{"compound": "KMgBiBr6", "space_group": "No. 149", "method": "PET-OMat-S (machine-learned potential)", "lowest optical phonon at the zone centre (negative if imaginary) [cm⁻¹]": 28.78}
{"compound": "Cu2ZnSiTe2S2", "space_group": "No. 5", "method": "DFT (r2SCAN)", "electronic permittivity": 8.79, "ionic permittivity": 2.28, "refractive index": 2.96, "birefringence": 0.153, "reflectance below the gap": 0.245, "electronic polarisability [Å³ per formula unit]": 30.2}
{"compound": "La6SiN4", "space_group": "Cmcm", "method": "DFT (r2SCAN)", "electrons per atom (filled shells, La 5d)": 1.7, "band centre from the Fermi level (filled shells, La 5d) [eV]": -2.26, "electrons per atom (filled shells, La 4f)": 0.2, "band centre from the Fermi level (filled shells, La 4f) [eV]": -2.20, "electrons per atom (filled shells, Si 3p)": 2.9, "band centre from the Fermi level (filled shells, Si 3p) [eV]": -1.53}
{"compound": "Y6Te3SeS2", "space_group": "No. 12", "method": "r2SCAN+rVV10", "interband ε2 (3 eV)": 3.9, "interband ε2 (5 eV)": 7.4}
{"compound": "Ag4Bi3SbO4S4", "space_group": "No. 107", "method": "DFT (r2SCAN)", "lattice constant a [Å]": 5.541, "lattice constant c [Å]": 18.40, "density [g/cm³]": 8.067, "mean distance to the nearest neighbour [Å]": 2.460}
{"compound": "BaTb2S4", "space_group": "No. 62", "system": "point defect Mg_Tb, site 4c at 0.07 0.25 0.39, in the growth that favours it most", "method": "r2SCAN+rVV10 with HSE06 band edges", "remark": "further charges may be stable", "formation energy with Fermi level at valence band top (charge +1) [eV]": 0.81, "formation energy with Fermi level at valence band top (charge -1) [eV]": 1.74}
{"compound": "KClF2", "space_group": "No. 166", "method": "DFT (r2SCAN)", "lowest optical phonon at the zone centre (negative if imaginary) [cm⁻¹]": 90.80, "mean electronic relative permittivity": 2.038, "long-wavelength refractive index (mean over directions)": 1.427, "birefringence (extraordinary less ordinary index)": 0.268}
{"compound": "Fe5Ni5Si6", "space_group": "No. 38", "method": "DFT (r2SCAN)", "net moment [μB per atom]": 0.00}
{"compound": "strontium metatantalate (SrTa2O6)", "space_group": "No. 12", "method": "DFT (r2SCAN)", "bulk modulus [GPa]": 102}
{"compound": "ScSi on an InAs (110) substrate", "method": "DFT (r2SCAN)", "interface energy [J/m²]": -0.36}
{"compound": "Na2ZnRh2O6", "space_group": "C2/m", "method": "DFT (r2SCAN)", "energy of formation [eV per atom]": -1.29}
{"compound": "EuAu5In", "space_group": "No. 119", "method": "DFT (r2SCAN)", "states at Fermi level with spin-orbit coupling [per eV per atom]": 0.60}
{"compound": "chromium dinitride (CrN2)", "space_group": "No. 187", "method": "TASK", "calculated excess of the least direct gap over the band gap in TASK [eV]": 0.37}
{"compound": "Y2MnO2Se2", "space_group": "No. 115", "method": "r2SCAN shifted to the HSE06 gap", "refractive index at 589 nm (across c)": 2.55, "refractive index at 589 nm (along c)": 2.42}
{"compound": "Al3Ru2", "space_group": "No. 164", "method": "DFT (PBEsol)", "energy of formation [eV per atom]": -0.42}
{"compound": "CdZnTe2", "space_group": "No. 8", "system": "point defect Mn_Zn, site 2a at 0.49 0 0.49, in the growth that favours it most", "method": "r2SCAN+rVV10 with HSE06 band edges", "formation energy with Fermi level at valence band top (charge -1) [eV]": 2.36}
{"compound": "Zr4Ta2C5", "space_group": "C2/m", "method": "DFT (r2SCAN)", "volume [Å³ per atom]": 13.4}
{"compound": "Cu3Se8", "space_group": "No. 148", "method": "DFT (r2SCAN)", "plasma frequency [eV]": 3.53, "rms Fermi velocity [×10⁵ m/s]": 3.56, "resistivity times mean free path [×10⁻¹⁶ Ω m²]": 15.1, "lowest plasma frequency [eV]": 3.40, "highest plasma frequency [eV]": 3.59, "resistivity times mean free path along best axis [×10⁻¹⁶ Ω m²]": 14.7}
{"compound": "Ba2AlNbO6", "space_group": "Fm-3m", "system": "O vacancy", "method": "r2SCAN with HSE06 band edges", "zero phonon line (hole capture at charge +1) [eV]": 3.22, "relaxation energy (hole capture at charge +1) [eV]": 0.85, "mean phonon energy (hole capture at charge +1) [meV]": 64, "lower bound on the Huang Rhys factor (hole capture at charge +1)": 13.3, "classical barrier to nonradiative capture (hole capture at charge +1) [eV]": 1.66, "emission peak if radiative (hole capture at charge +1) [eV]": 2.37}
{"compound": "Ti7Pd9Sb9", "space_group": "No. 5", "method": "DFT (r2SCAN)", "spin polarisation of the current, negative for the minority spin [%]": 38, "lowest plasma frequency of any direction [eV]": 0.79, "highest plasma frequency of any direction [eV]": 1.19, "resistivity times mean free path [10⁻¹⁶ Ω m²]": 71.3, "resistivity times mean free path, along the best axis [10⁻¹⁶ Ω m²]": 54.8, "resistivity times mean free path, along the worst axis [10⁻¹⁶ Ω m²]": 95.9}
{"compound": "Ca4Bi6O13", "space_group": "No. 38", "method": "DFT (r2SCAN)", "highest polar longitudinal frequency [cm-1]": 715}
{"compound": "Ba8Sn3Sb4O24", "space_group": "No. 65", "method": "DFT (r2SCAN)", "density [g/cm³]": 6.87, "energy above competing phases [meV/atom]": 15, "cohesive energy [eV/atom]": 5.04}
{"compound": "CoCrN2", "space_group": "No. 122", "method": "DFT (r2SCAN)", "bulk modulus [GPa]": 193}
{"compound": "zinc sulfate (ZnSO4)", "space_group": "No. 62", "system": "(110) surface plane, top layer O, then O", "method": "DFT (r2SCAN)", "outer atoms move out from slab middle (O) [Å]": 0.07}
{"compound": "C8H8OS", "space_group": "No. 14", "method": "r2SCAN+rVV10", "field gradient Vzz (O) [×10²¹ V/m²]": -15.6, "field gradient's asymmetry (O)": 0.18, "quadrupole coupling size (O) [MHz]": 9.64, "highest NQR line (O) [MHz]": 2.87, "field gradient Vzz (S) [×10²¹ V/m²]": 18.5, "field gradient's asymmetry (S)": 1}
{"compound": "CuAlTeSe", "space_group": "No. 9", "system": "point defect N_Te", "method": "hybrid DFT (HSE06)", "transition level above valence band (0/-1) [eV]": 0.07, "transition level below conduction band (0/-1) [eV]": 2.09}
{"compound": "non-crystalline 36.9Ta2O5–29.8TiO2–5Nb2O5–28.4TeO2 (mol%)", "method": "r2SCAN+rVV10", "remark": "a learned potential made the glass; this method failed its lab check; its conductivities tend to be low", "Allen-Feldman thermal conductivity (100 K) [W/(m K)]": 0.356, "Allen-Feldman thermal conductivity (150 K) [W/(m K)]": 0.481, "Allen-Feldman thermal conductivity (200 K) [W/(m K)]": 0.572, "Allen-Feldman thermal conductivity (250 K) [W/(m K)]": 0.638, "Allen-Feldman thermal conductivity (400 K) [W/(m K)]": 0.750, "Allen-Feldman thermal conductivity (500 K) [W/(m K)]": 0.788}
{"compound": "NaCl-type dysprosium phosphide", "system": "p-type conduction", "method": "r2SCAN+SOC", "remark": "The undoped crystal's own electrons and holes change the coefficient by 10 μV/K or more up to 10²⁰ per cm³ at 300 K, up to 10²¹ at 600 K and up to 10²¹ at 900 K, and the second set's often at heavier doping and lower temperature too. Those values, of which some even have their sign reversed, hang on the overlap, and on giving electrons and holes the same relaxation time. r2SCAN can close a real gap. In the DFT code and without spin-orbit coupling, HSE06 gives these bands no gap", "Seebeck coefficient at 600 K (doping 1e+18 per cm³) [μV/K]": -9, "Seebeck coefficient at 600 K (doping 1e+19 per cm³) [μV/K]": -8, "Seebeck coefficient at 600 K (doping 1e+20 per cm³) [μV/K]": -6, "Seebeck coefficient at 600 K (doping 1e+21 per cm³) [μV/K]": 21}
{"compound": "KBr·H2O", "space_group": "No. 51", "method": "r2SCAN+rVV10", "mean electron mass [electron masses]": 0.46}
{"compound": "GdPt2In", "space_group": "P63/mmc", "system": "(10-10) surface, 11.8 Å film", "method": "HISS", "net moment [μB per atom]": 1.81}
{"compound": "t-zirconia", "system": "point defect Mo_Zr", "method": "DD-RSH-CAM", "emission width at 300 K (hole capture at charge 0) [eV]": 0.76}
{"compound": "Al7C", "space_group": "P2/m", "method": "DFT (r2SCAN)", "net moment [μB per atom]": 0.00}